DFT results

## Fe₄HfSi₂ in Pnnm, orthorhombic
r²SCAN results
magnetic moment per formula unit: 0.00 μB

## Ti₂ON₂ in P1, triclinic
r²SCAN results
magnetic moment per formula unit: 0.00 μB

## Pt₆CoTa₄Ge₂ in Pbam, orthorhombic
GGA-PBE results
remark: another spin order may be lower
magnetic moment per formula unit: 2.00 μB

## Cd₂Cs₄Br₃Cl₅ in Pm, monoclinic
r²SCAN+rVV10 results
magnetic moment per formula unit: 0.00 μB

## Sn₃CoTi₅ in P6₃/mcm, hexagonal
r²SCAN results
magnetic moment per formula unit: 0.35 μB

## Nd₃Ba₃NaSi₆O₂₀ in Ama2, orthorhombic
r²SCAN results
remark: 4f moments left out
magnetic moment per formula unit: 0.00 μB

## Nb₃ScC₃ in Pm3̄m, cubic
r²SCAN results
magnetic moment per formula unit: 0.00 μB

## Al₂NpSi in P4/mmm, tetragonal
r²SCAN results
magnetic moment per formula unit: 0.00 μB

## RbTa7Mo2N10 in Amm2
r²SCAN+rVV10 results
magnetic moment per formula unit: 0.00 μB

## AlCo₂Sc in Fm3̄m, cubic
r²SCAN results
remark: the magnetic order is undecided
magnetic moment per formula unit: 0.00 μB

## HgMg₄Li₅ in C2/m, monoclinic
r²SCAN results
magnetic moment per formula unit: 0.00 μB

## MnNiO₂F₂ in P2/c, monoclinic
r²SCAN+U results
magnetic moment per formula unit: 0.00 μB

## Cs10BiAsS8Cl4 in Imm2
HSEsol results
magnetic moment per formula unit: 0.00 μB

## NbTaGd₂O₈ in P2, monoclinic
PBEsol+SOC results
remark: another spin order may be lower
magnetic moment per formula unit: 13.91 μB

## MgBi₂O₄ in P4/ncc, tetragonal
GGA-PBEsol results
magnetic moment per formula unit: 0.00 μB

## Ti2NbVO8 in Immm
GGA-PBE results
remark: another spin order may be lower
magnetic moment per formula unit: 2.00 μB